{"compound": "indium", "space_group": "P63/mmc, No. 194", "method": "PET-OMAD-S (machine-learned potential)", "unit-cell volume [Å³]": 102.6, "number of atoms in the cell": 4, "volume per atom [Å³]": 25.64}
{"compound": "GeSi2Se6", "space_group": "C2/c, No. 15", "method": "r2SCAN+rVV10", "conventional cell volume (72 atoms) [Å³]": 1956, "volume per atom [Å³]": 27.17}
{"compound": "ZrTaNbSi6", "space_group": "P2, No. 3", "method": "DFT (PBEsol)", "unit cell volume (9 atoms) [Å³]": 134.3}
{"compound": "V2Pt3S3Se7", "space_group": "P3m1, No. 156", "method": "rev-vdW-DF2", "unit-cell volume [Å³]": 298.8, "number of formula units Z": 1, "volume per atom [Å³]": 19.92}
{"compound": "Cs2TlSrBr5", "space_group": "P21, No. 4", "method": "DFT (r2SCAN)", "cell volume V (Z = 2) [Å³]": 698.9}
{"compound": "nickel oxide", "space_group": "R-3m, No. 166", "method": "PBE+U", "unit cell volume (hexagonal axes) [Å³]": 56.86, "number of formula units Z": 3}
{"compound": "NbMo2", "space_group": "P-3m1", "method": "DFT (PBE)", "volume of the unit cell (3 atoms) [Å³]": 49.39}
{"compound": "Fr3RbK2Bi2", "space_group": "P3m1, No. 156", "method": "PET-MAD-S 1.6 (machine-learned potential)", "cell volume V [Å³]": 423.0, "number of formula units Z": 1}
{"compound": "NiIr7N16", "space_group": "P1, No. 1", "method": "DFT (r2SCAN)", "unit cell volume (24 atoms) [Å³]": 217.0}
{"compound": "BaCuP", "space_group": "P63/mmc, No. 194", "method": "r2SCAN+rVV10", "unit cell volume (6 atoms) [Å³]": 137.9}
{"compound": "Y2AlCo3", "space_group": "R-3m", "method": "MACE-MPA-0 (machine-learned potential)", "unit cell volume (hexagonal axes, 18 atoms) [Å³]": 290.8}
{"compound": "TiSn3SSe7", "space_group": "P3m1, No. 156", "method": "PET-MAD-S 1.6+D3(BJ) (machine-learned potential)", "unit-cell volume [Å³]": 296.6, "number of formula units Z": 1, "volume per atom [Å³]": 24.71}